formula  symmetry  method  result
Ge(SH)2S  Imm2  r2SCAN+rVV10  energy above the hull (EAH) 24 meV/atom; cohesive energy E_c 3.26 eV/atom; ρ_calc 2.58 g/cm^3
orthorhombic Zn2MgS3  #44  r2SCAN  energy above the hull (EAH) 21 meV/atom; cohesive energy E_c 3.45 eV/atom; ρ_calc 3.38 g/cm^3
cubic NpZnBa2O6  #225  r2SCAN+U  energy above the hull (EAH) 0.0 meV/atom; ρ_calc 7.65 g/cm^3
monoclinic PdCd2Rb2Cl8  #12  r2SCAN+rVV10  energy above the hull (EAH) 35 meV/atom; cohesive energy E_c 3.02 eV/atom; ρ_calc 3.90 g/cm^3